Computed values

Compound & Symmetry & Method & Total magnetization [μB per formula unit] \\
\hline
RhIrIn2 & Fm-3m & r²SCAN & 0.00 \\
TlSe-type TlS & - & r2SCAN+rVV10 & 0.00 \\
Zr$_{3}$Ni$_{20}$P$_{6}$ & Fm-3m & r²SCAN & 0.00 \\
SrRu$_{4}$Si$_{2}$ & Cmmm & r²SCAN & 0.00 \\